Calculated properties

C₅Co₃Sr₄ [P-1]; r2SCAN meta-GGA; elastic constant (C11): 134 GPa; elastic constant (C12): 29.0 GPa; elastic constant (C13): 35.3 GPa; elastic constant (C22): 110 GPa; elastic constant (C23): 77.6 GPa; elastic constant (C33): 99.0 GPa
AuCu₃Li₁₆ [I4/m]; MACE-MPA-0 (machine-learned potential); bulk modulus: 23 GPa